Computed values

With OFR2, we obtain for AgZnAsO4 (No. 82) a unit-cell volume (14 atoms) of 200.6 Å³ and a volume per atom of 14.33 Å³.
Calculations on MoBe4Si (No. 216) with DFT (r2SCAN) yield a unit-cell volume (24 atoms) of 232.8 Å³.
Calculations on Ni9Pd2B10 (No. 12) with DFT (r2SCAN) yield a unit-cell volume of 721.6 Å³ and a number of atoms in the cell of 84.
Calculations on K3NaAg4(NO3)4F4 (No. 6) with DFT (r2SCAN) yield a unit-cell volume of 403.2 Å³ and a number of atoms in the cell of 28.
With DFT-PBE, we obtain for SrRh2Ge2 (No. 139) a unit-cell volume of 194.5 Å³ and a number of atoms in the cell of 10.
Calculations on germanium diphosphide (No. 26) with r2SCAN+rVV10 yield a unit-cell volume of 268.1 Å³ and a number of formula units Z of 4.
Calculations on V2AuCu (No. 123) with MACE-MPA-0 (machine-learned potential) yield a unit-cell volume of 56.96 Å³, a number of formula units Z of 1 and a volume per atom of 14.24 Å³.
Calculations on AlZr4N3 (No. 194) with revTPSS yield a unit-cell volume of 226.2 Å³ and a number of formula units Z of 2.
With r2SCAN+U+rVV10, we obtain for Co(OH)2 (C2/m) a unit-cell volume of 78.90 Å³ and a number of atoms in the cell of 10.
With rev-vdW-DF2, we obtain for H8TiAs2F6 (No. 164) a unit-cell volume (17 atoms) of 193.4 Å³.
With r2SCAN+D4, we obtain for Ba6In4AsP7 (No. 1) a unit-cell volume of 546.2 Å³ and a number of formula units Z of 1.
Calculations on Al4NP3 (No. 38) with PET-OMAD-S (machine-learned potential) yield a unit-cell volume (16 atoms) of 280.2 Å³.
With DFT-PBEsol, we obtain for Lu2ScAlO6 (No. 146) a unit-cell volume (hexagonal axes, Z = 6) of 688.5 Å³.
With hybrid DFT (HSE06), we obtain for CsTaS4 (No. 4) a unit-cell volume of 413.0 Å³ and a number of formula units Z of 2.
Calculations on MoSbAs (No. 12) with DFT-PBEsol yield a unit-cell volume (Z = 4) of 228.8 Å³.
With rev-vdW-DF2, we obtain for PbGeO2 (No. 129) a unit-cell volume of 141.0 Å³, a number of formula units Z of 2 and a volume per atom of 17.62 Å³.